CsZnPuCl6 (P312) by r²SCAN+rVV10 => net moment 0.56 μB per atom
RbScBr3 (P6_3/mmc, #194) by r²SCAN+rVV10 => net moment 0.00 μB per atom
Rb4La3CeO8 (R-3m) by r²SCAN+U => net moment 0.06 μB per atom
Ni2Ge3O8 (C2/m, #12) by LDA+U+SOC => net moment 0.31 μB per atom
tin(IV) sulfate (Sn(SO4)2) (P-3, #147) by r²SCAN+rVV10 => net moment 0.00 μB per atom
BiNbO5 (P2_1/c, #14) by r²SCAN+rVV10 => net moment 0.00 μB per atom
CrAu14Zn (Amm2, #38) by r2SCAN => net moment 0.27 μB per atom
Na2UF8 (I4/mmm) by r2SCAN => net moment 0.00 μB per atom